Simulation summary

| crystal | symmetry | theory | remark | result |
|---|---|---|---|---|
| V4AlC3 MAX phase | P63/mmc | DFT (r2SCAN) | - | volume of the unit cell (Z = 2) 166.2 Å³ |
| CaRh5 | P6/mmm | DFT (PBEsol) | - | volume of the unit cell 98.77 Å³; number of atoms in the cell 6 |
| AgCu<sub>2</sub>VSe<sub>4</sub> | P-42m | PET-OMAD-S (machine-learned potential) | - | volume of the unit cell 183.4 Å³; number of atoms in the cell 8 |
| Rb<sub>2</sub>PbCl<sub>4</sub> | C2/m | DFT (PBEsol) | - | volume of the unit cell 444.5 Å³; number of formula units Z 2 |
| CaRu<sub>3</sub>Rh<sub>3</sub>P<sub>4</sub> | P-6m2 | DFT (r2SCAN) | - | volume of the unit cell 153.2 Å³; number of atoms in the cell 11 |
| Fe4Co5Ga | C2/m | DFT (r2SCAN) | - | volume of the unit cell 229.6 Å³; number of formula units Z 2; volume per atom 11.48 Å³ |
| ordered HfGa<sub>0.5</sub>Al<sub>0.5</sub> | Fm-3m | MACE-MPA-0 (machine-learned potential) | - | volume of the unit cell (16 atoms) 302.1 Å³ |
| wurtzite BP | P63mc | DFT (PBEsol) | - | volume of the unit cell (4 atoms) 46.20 Å³ |
| ordered GeS<sub>0.2</sub>Se<sub>0.2</sub>Te<sub>0.6</sub> | Cm | hybrid DFT (HSE06) | - | volume of the unit cell 510.2 Å³; number of atoms in the cell 20; volume per atom 25.51 Å³ |
| Ag | Cmmm | r²SCAN+rVV10 | - | volume of the unit cell 1025 Å³; number of atoms in the cell 56 |
| Y<sub>3</sub>MgIr<sub>2</sub>PtZn<sub>2</sub> | Amm2 | DFT (r2SCAN) | - | volume of the unit cell 352.1 Å³; number of formula units Z 2 |
| alpha-Co | P6<sub>3</sub>/mmc | DFT (PBE) | - | volume of the unit cell 21.71 Å³; number of atoms in the cell 2; volume per atom 10.86 Å³ |
| Ti | Fddd | GFN1-xTB (tight binding) | doubtful: it relaxed to a cell whose proportions differ from the given one's by over 8% | volume of the unit cell 149.8 Å³; number of atoms in the cell 8 |
| RbScSe<sub>2</sub> | R-3m | r²SCAN+rVV10 | - | volume of the unit cell (hexagonal axes) 325.3 Å³; number of atoms in the cell 12; volume per atom 27.11 Å³ |
| Ni<sub>5</sub>Be<sub>4</sub>Si<sub>4</sub> | P-43m | DFT (r2SCAN) | - | volume of the unit cell 145.1 Å³; number of formula units Z 1 |
| SrHgCd<sub>2</sub>GeS<sub>6</sub> | Cc | hybrid DFT (HSE06) | - | volume of the unit cell (Z = 4) 1147 Å³ |
| Zr<sub>4</sub>GeO<sub>10</sub> | Immm | DFT (r2SCAN) | - | volume of the unit cell 318.6 Å³; number of formula units Z 2; volume per atom 10.62 Å³ |
| NaPb2Mg2V3O12 | I41/acd | r²SCAN+U | - | volume of the unit cell (160 atoms) 2062 Å³ |
| Sc<sub>6</sub>Pd<sub>7</sub>Al<sub>16</sub> | R3m | DFT (r2SCAN) | - | volume of the unit cell (hexagonal axes) 1448 Å³; number of formula units Z 3 |
| B<sub>2</sub>NP | P3m1 | PET-OMAD-S (machine-learned potential) | - | volume of the unit cell (Z = 1) 34.69 Å³ |
| SrCd<sub>2</sub>Br<sub>6</sub>·8H<sub>2</sub>O | P2<sub>1</sub>2<sub>1</sub>2 | r²SCAN+rVV10 | - | volume of the unit cell 865.9 Å³; number of formula units Z 2; volume per atom 13.12 Å³ |
| LaHfPd<sub>6</sub> | P4/mmm | DFT (r2SCAN) | - | volume of the unit cell 137.0 Å³; number of atoms in the cell 8 |
| CaCO3 | R3m | DFT (PBE) | - | volume of the unit cell (hexagonal axes) 179.1 Å³; number of atoms in the cell 15; volume per atom 11.94 Å³ |
| NaBaNb<sub>2</sub>O<sub>5</sub>N | Cm | DFT (r2SCAN) | - | volume of the unit cell 269.6 Å³; number of atoms in the cell 20 |
| Zr<sub>3</sub>TaN<sub>4</sub> | Pm-3m | r²SCAN+rVV10 | - | volume of the unit cell 92.72 Å³; number of atoms in the cell 8; volume per atom 11.59 Å³ |
| Ti8C3N2 | C2/m | DFT (r2SCAN) | - | volume of the unit cell (26 atoms) 312.8 Å³ |
| tetragonal InBe2AgTe4 | I-4 | DFT (r2SCAN) | - | volume of the unit cell 442.6 Å³; number of atoms in the cell 16; volume per atom 27.66 Å³ |
| defect chalcopyrite ZnIn<sub>2</sub>Se<sub>4</sub> | - | DFT (PBEsol) | - | volume of the unit cell 370.0 Å³; number of atoms in the cell 14 |
| Ca4SnPbO8 | P2/m | DFT (PBE) | - | volume of the unit cell (Z = 1) 193.8 Å³ |
| rock salt CaS | - | DFT (PBEsol) | - | volume of the unit cell (8 atoms) 178.7 Å³ |
| SrBiO<sub>3</sub> | P2<sub>1</sub>/c | hybrid DFT (HSE06) | - | volume of the unit cell (20 atoms) 308.3 Å³ |
| Cu<sub>6</sub>Sn<sub>2</sub>BiSb | P-6m2 | OFR2 | - | volume of the unit cell 179.4 Å³; number of formula units Z 1; volume per atom 17.94 Å³ |